CrTaN2 [P4/mmm, No. 123] by PBEsol → conventional cell volume 38.70 Å³, number of atoms in the cell 4
SnSi3 [Pmmn] by PBEsol → conventional cell volume (8 atoms) 185.8 Å³
VSi [Cmmm] by PBEsol → conventional cell volume 50.87 Å³, number of formula units Z 2, volume per atom 12.72 Å³
NaPtAgGe2 [I-4m2, No. 119] by PBEsol → conventional cell volume (10 atoms) 191.9 Å³
La3Al2O7 [I4/mmm, No. 139] by r2SCAN+rVV10 → conventional cell volume 285.1 Å³, number of formula units Z 2
cubic BAs [F-43m, No. 216] by SCAN → conventional cell volume 108.9 Å³, number of atoms in the cell 8, volume per atom 13.61 Å³
ordered Ga0.5Al0.5As0.5Sb0.5 [Pmc2_1, No. 26] by HSE06 → conventional cell volume 207.2 Å³, number of atoms in the cell 8
Ca2YGa3 [P4/mmm, No. 123] by PBEsol → conventional cell volume (Z = 1) 137.8 Å³
Ba2YTaO6 [I4/m, No. 87] by HSE06 → conventional cell volume (20 atoms) 300.0 Å³
Zr4SnSe6Te4 [P3m1, No. 156] by rev-vdW-DF2 → conventional cell volume 412.8 Å³, number of atoms in the cell 15
Sr2RuZrO6 [I4/m, No. 87] by PBEsol → conventional cell volume (Z = 2) 256.5 Å³, volume per atom 12.82 Å³
ordered SnTe0.5S0.5 [P4/mmm, No. 123] by PBE → conventional cell volume 118.6 Å³, number of atoms in the cell 4